Computed values

compound, symmetry, method, result
ordered Hf0.5Zr0.5CoH3, Amm2, r²SCAN, Hf 5d partial density of states at the Fermi level per eV per Hf atom 0.61; Zr 4d partial density of states at the Fermi level per eV per Zr atom 0.73; Co 3d partial density of states at the Fermi level per eV per Co atom 0.57; H 1s partial density of states at the Fermi level per eV per H atom 0.010
Ca2CoAuN, P4/mmm, r²SCAN, Ca 3d partial density of states at the Fermi level per eV per Ca atom 0.39; Co 3d partial density of states at the Fermi level per eV per Co atom 0.48; Au 5d partial density of states at the Fermi level per eV per Au atom 0.033; N 2p partial density of states at the Fermi level per eV per N atom 0.089
Sc2TiCo5Si2, P4/mbm, r²SCAN, Sc 3d partial density of states at the Fermi level per eV per Sc atom 0.17; Ti 3d partial density of states at the Fermi level per eV per Ti atom 0.28; Co 3d partial density of states at the Fermi level per eV per Co atom 0.15; Si 3p partial density of states at the Fermi level per eV per Si atom 0.14
La6Cu2Al, Immm, r²SCAN, La 5d partial density of states at the Fermi level per eV per La atom 1.33; La 4f partial density of states at the Fermi level per eV per La atom 0.14; Cu 3d partial density of states at the Fermi level per eV per Cu atom 0.12; Al 3p partial density of states at the Fermi level per eV per Al atom 0.43
Mo2NiPt, Pmmn, r²SCAN, Mo 4d partial density of states at the Fermi level per eV per Mo atom 0.84; Ni 3d partial density of states at the Fermi level per eV per Ni atom 0.76; Pt 5d partial density of states at the Fermi level per eV per Pt atom 0.48
BaYMn2S5, P4/mmm, r²SCAN, Ba 5d partial density of states at the Fermi level per eV per Ba atom 0.008; Y 4d partial density of states at the Fermi level per eV per Y atom 0.010; Mn 3d partial density of states at the Fermi level per eV per Mn atom 0.14; S 3p partial density of states at the Fermi level per eV per S atom 0.090
MgCu2Au2, C2/m, r²SCAN, Cu 3d partial density of states at the Fermi level per eV per Cu atom 0.084; Au 5d partial density of states at the Fermi level per eV per Au atom 0.062
Ti3NiIr2In2Al, Amm2, r²SCAN, Ti 3d partial density of states at the Fermi level per eV per Ti atom 0.34; Ni 3d partial density of states at the Fermi level per eV per Ni atom 0.20; Ir 5d partial density of states at the Fermi level per eV per Ir atom 0.073; In 5s partial density of states at the Fermi level per eV per In atom 0.006; In 5p partial density of states at the Fermi level per eV per In atom 0.098; Al 3p partial density of states at the Fermi level per eV per Al atom 0.10
PdPt14Cu, Amm2, r²SCAN, Pd 4d partial density of states at the Fermi level per eV per Pd atom 1.38; Pt 5d partial density of states at the Fermi level per eV per Pt atom 1.54; Cu 3d partial density of states at the Fermi level per eV per Cu atom 0.33
Nb2Fe3Ni, P63/mmc, r²SCAN, Nb 4d partial density of states at the Fermi level per eV per Nb atom 1.09; Fe 3d partial density of states at the Fermi level per eV per Fe atom 0.65; Ni 3d partial density of states at the Fermi level per eV per Ni atom 0.95
CaCuIn, P-62m, r²SCAN, Ca 3d partial density of states at the Fermi level per eV per Ca atom 0.55; Cu 3d partial density of states at the Fermi level per eV per Cu atom 0.076; In 5s partial density of states at the Fermi level per eV per In atom 0.044; In 5p partial density of states at the Fermi level per eV per In atom 0.59
La5Cu2Bi, I4/mcm, r²SCAN, La 5d partial density of states at the Fermi level per eV per La atom 1.04; La 4f partial density of states at the Fermi level per eV per La atom 0.11; Cu 3d partial density of states at the Fermi level per eV per Cu atom 0.12; Bi 6s partial density of states at the Fermi level per eV per Bi atom 0.026; Bi 6p partial density of states at the Fermi level per eV per Bi atom 0.16